Computed values

## Gd2GeI2 in P-3m1
r2SCAN+rVV10 results
area-normalized exfoliation energy: 13.3 meV/Å²

## CdCl2-type CdBr2
r2SCAN+D4 results
area-normalized exfoliation energy: 9.6 meV/Å²

## Ca2N in P-3m1
r2SCAN+rVV10 results
area-normalized exfoliation energy: 76.2 meV/Å²
E_exf (no vdW term): 68.8 meV/Å²

## LiGeI3 in P3m1
r2SCAN+rVV10 results
area-normalized exfoliation energy: 16.3 meV/Å²

## Si4HBr in P2/m
r2SCAN+D4 results
area-normalized exfoliation energy: 8.8 meV/Å²

## Mg(BF4)(HF2) in Cmme, orbitals: B F H Mg
r2SCAN+rVV10 results
area-normalized exfoliation energy: 12.6 meV/Å²
B s-orbital character of the VBM in the freestanding monolayer: 0.0 %
B p contribution to the monolayer valence band maximum: 0.0 %
F s-orbital character of the VBM in the freestanding monolayer: 0.0 %
F p contribution to the monolayer valence band maximum: 99 %
H s-orbital character of the VBM in the freestanding monolayer: 0.0 %

## 2H-MoSeS
r2SCAN+D4 results
area-normalized exfoliation energy: 21.4 meV/Å²

## HSi2O3Br in R3
rev-vdW-DF2 results
area-normalized exfoliation energy: 8.4 meV/Å²